First-principles data

When orthorhombic CaMgSn2O6 (#38) (m/n superlattice, m = 1, n = 1) is calculated with PBEsol (remark: doubtful), the hole mass (harmonic mean over directions) is 2.514 m_e.